DFT results

monoclinic Ag₂Po (P2₁/c) by r2SCAN -> mean Bader basin volume (Ag) 20.3 Å³, mean Bader basin volume (Po) 32.4 Å³
monoclinic Be₂Si₂As₃P (C2), Li-for-Be substitution (Li_Be) by r²SCAN with HSE06 band edges -> transition level above valence band (0/-1) 0.05 eV, transition level below conduction band (0/-1) 1.56 eV
tetragonal AlTiTaO₆ (P4₂nm) by HSE06 -> electronic permittivity 4.74, refractive index 2.18, birefringence 0.134, reflectance below the gap 0.137, electronic polarisability 12.3 Å³ per formula unit
Ag2Bi2ZrO4Se2 (I4/mmm), -1.5% biaxial strain in the (001) plane by r2SCAN -> mean electron effective mass 0.26 electron masses
Ca3Rh4Si4 (I-43m) by r2SCAN -> volume 18.4 Å³ per atom
monoclinic Na₇O₂(PO₄) (P2₁), (012) face by r2SCAN -> surface energy 0.58 J/m²
Ba3Sc2Cu2O5S2 (I4/mmm) by SevenNet-0 (machine-learned potential) (remark: without LO-TO splitting) -> highest zone-center phonon frequency 647 cm⁻¹
V4Re2Si4O25 (P-1) by r²SCAN+rVV10 -> volume 14.8 Å³ per atom
monoclinic Li₃YSc₂Te₆ (C2/m) by r²SCAN+rVV10 -> energy above hull 15 meV/atom, cohesive energy 4.15 eV/atom, density 5.01 g/cm³, formation energy with spin-orbit coupling -1.417 eV/atom
monoclinic Rb₂KNpCl₈ (P2/m) by r²SCAN+rVV10 -> formation energy -2.05 eV per atom
tetragonal CdHg₂ZnTe₄ (P4̄2m), Mg-for-Zn substitution (Mg_Zn), on 1 of 4 sublattice sites by vdW-DF2 (remark: doubtful: it includes the strain energy of another functional's geometry) -> substitution energy -1.12 eV
triclinic (H₃O)₂MgZr₂(SO₄)₆·2H₂O (P1) by r²SCAN + spin-orbit coupling -> valence spin splitting 0.00 meV, conduction spin splitting 39 meV
orthorhombic Y₃Zn₂Ga₉ (Immm) by r2SCAN -> elastic constant (C11) 148 GPa, elastic constant (C12) 57.3 GPa, elastic constant (C13) 49.6 GPa, elastic constant (C22) 122 GPa, elastic constant (C23) 57.9 GPa, elastic constant (C33) 135 GPa
orthorhombic BaVS₃ (Cmc2₁) by r2SCAN -> electron density of states mass 5.4 m_e, effective density of conduction states at 300 K 3.1e+20 per cm³, distance to the next conduction band of its spin 0.06 eV, hole mass 5.2 m_e, hole density of states mass 5.1 m_e, effective density of valence states at 300 K 2.8e+20 per cm³
HgCd4Te5 (R3m) by HSE06 + spin-orbit coupling -> undoped Seebeck coefficient with scattering by density of states (600 K) -631 μV/K, undoped Seebeck coefficient with scattering by density of states (900 K) -420 μV/K
Rb2Tl3I5 (C2/m) by r²SCAN+rVV10 -> mean Bader basin volume (Rb) 30.6 Å³, mean Bader basin volume (Tl) 35.3 Å³, mean Bader basin volume (I) 54.7 Å³
orthorhombic GeS₂ (Fdd2), Se-for-S substitution (Se_S) (site 1 of 3), on 1 of 24 sublattice sites by PBEsol -> calculated widest gap near the Fermi level 2.275 eV, calculated gap between filled and empty levels 2.275 eV [observed: undoped GeS2 (phase not stated): band gap = 3.4 eV]
triclinic PtB₂S₄O₁₆ (P1̄) by r²SCAN+rVV10 -> elastic constant (C44) 62.9 GPa, elastic constant (C55) 19.5 GPa, elastic constant (C66) 8.5 GPa, elastic constant (C14) -2.6 GPa, elastic constant (C15) -0.2 GPa, elastic constant (C16) -2.4 GPa
tetragonal Sc₂P₃N₇ (P4̄2₁m) by r2SCAN -> highest polar longitudinal frequency 1186 cm-1
SmMn(SeO3)2Cl (P-1) by r²SCAN+U shifted to the HSE06 gap -> refractive index at 589 nm (at 56° from b) 1.87, refractive index at 589 nm (at 34° from b) 1.88, refractive index at 589 nm (at 25° from c) 1.91
SmRhZn (Pnma), (100) surface, ending in Sm over Zn by r2SCAN -> tensile surface stress averaged over directions 1.6 N/m
orthorhombic TlAuPuTe₃ (Cmcm) by r²SCAN+rVV10 -> energy above hull 9 meV/atom, cohesive energy 3.61 eV/atom, density 9.27 g/cm³
monoclinic AgPb₂Cl₅ (C2/c) by r²SCAN+rVV10 -> electrons per atom (filled shells, Ag 4d) 9.9, band centre from the valence band top (filled shells, Ag 4d) -2.22 eV, electrons per atom (filled shells, Pb 6s) 2.0, band centre from the valence band top (filled shells, Pb 6s) -7.15 eV, electrons per atom (filled shells, Pb 6p) 1.2, electrons per atom (filled shells, Cl 3p) 5.5
tetragonal LaRhCuAl₂ (P4/nmm) by r2SCAN -> volume 18.7 Å³ per atom